Rb2Na2Sn2Sb2BrCl (P-3m1), (10-10) surface by r2SCAN+rVV10 => specific surface energy 0.5 J/m²
BaPdSn3 (I4mm), (103) slab by DFT (r2SCAN) => specific surface energy 0.7 J/m²
IrGe4 (P3121), (0001) slab, a half-occupied layer of Ge termination above Ge by DFT (r2SCAN) => specific surface energy 1.3 J/m²
BeZnGe2As4 (I-4), (110) surface by DFT (r2SCAN) => specific surface energy 0.8 J/m²